DFT results

Be2ZnCd3SSe5 [P3m1]
functional: RPBE
electron effective mass m*: 0.13 m0